compound & symmetry & case & functional & remark & result \\
\hline
FeNi4 & I4/m & - & LDA & - & density of electronic states g(E) within roughly 0.2 eV on either side of the Fermi level 1.245 states/eV per atom; electron spin polarization in an energy window around EF -69.98 %; Hill shear modulus 113.1 GPa; Young's modulus (Voigt–Reuss–Hill average) 294.8 GPa; maximum atom-resolved spin moment 2.558 μ_B; magnetocrystalline anisotropy energy (positive for an easy axis) 0.010 meV atom⁻¹ \\
MoBr2Cl3 & P-1 & - & HSE & - & computed VBM–CBM gap 1.06 eV \\
CoPtSi4 & P4/mmm & - & HISS & - & computed VBM–CBM gap 0.00 eV \\
AuSnGeTe3 & P2_1/m & - & r²SCAN+rVV10 & - & mean Bader basin volume V_Bader of Au 23.1 Å3; mean Bader basin volume V_Bader of Sn 24.1 Å3; mean Bader basin volume V_Bader of Ge 19.4 Å3; mean Bader basin volume V_Bader of Te 33.1 Å3 \\
IGZO (InGaZnO4) & P2/m & Va_In center, an ordered alloy & PBE0 & - & ε(3−/2−) − Ev 1.84 eV \\
Y3AgAl2 & P4/mmm & - & r²SCAN & - & unscreened Drude ħω_p 3.12 eV; lowest plasmon excitation energy 12.70 eV; absorptance averaged over the solar spectrum in the opaque limit 44 %; light transmittance τv of a 10 nm layer 19 %; width of the energy range where the principal components of Re ε differ in sign 0.00 eV; interband ε2 averaged over 800–2500 nm 26 \\
Zr0.9Hf0.1O2/GaN interface & - & - & r²SCAN with hybrid band edges & a learned potential made the glass & band offset VBM(semiconductor) − VBM(insulator) 1.056 eV \\
amorphous Al45Si42La13 oxynitride with 33% N & - & - & r²SCAN & a learned potential made the glass & formation energy -2.452 eV atom⁻¹ \\
Sc6CrSb2 & P-62m & 121Sb Mössbauer spectrum & r²SCAN & - & isomer shift at Sb nuclei (InSb standard) 1.79 mm/s; asymmetry parameter η of the Sb EFG tensor 0.00 \\
Cr2Ir & Fd-3m & -0.5% biaxial strain in the (001) plane & PET-OMAD-S (machine-learned potential) & - & V/N 11.9 Å³ per atom \\
SrMgPd2Zn & I-4m2 & - & r²SCAN & - & Mg–Pd nearest-neighbor distance 2.62 Å; Pd–Zn nearest-neighbor distance 2.62 Å; Sr–Pd nearest-neighbor distance 3.29 Å \\
Ce2CdO2Se2 & P42/nmc & - & r²SCAN+U & without LO-TO splitting & highest optical phonon frequency at Γ 532 cm^-1 \\
MgTe(11-20) (P6_3mc) covered by Rh(110) (Fm-3m) & - & - & r²SCAN+rVV10 & - & shortest interatomic distance across the interface 2.64 Å; interface dipole Δ 0.22 eV \\
Ti5Re8Cu & P4/mmm & - & r²SCAN & - & total magnetic moment per atom 0.00 μ_B/atom \\
Fr2NaCuF6 & Fm-3m & - & r²SCAN & - & Cu–F nearest-neighbor distance 1.92 Å; Na–F nearest-neighbor distance 2.48 Å; Fr–F nearest-neighbor distance 3.13 Å \\
Ga2AsP(112) (P-4m2) [zincblende (110)]/SiGe(110) (F-43m) heterojunction, coincidence cell 2 & - & - & HSE & not checked against measurements & band offset VBM(film) − VBM(substrate) -0.52 eV; band offset CBM(film) − CBM(substrate) 0.22 eV \\